First-principles data

According to r²SCAN, Cu3 In2 O16 P4 (P2_1/c) has a bulk-to-shear modulus ratio of 1.94, a longitudinal wave velocity of 6.00 km s⁻¹, a shear wave velocity of 3.31 km s⁻¹, an average sound velocity of 3.69 km s⁻¹, a θ_Debye of 482 K and a minimum lattice contribution to the thermal conductivity of 1.4 W/m-K.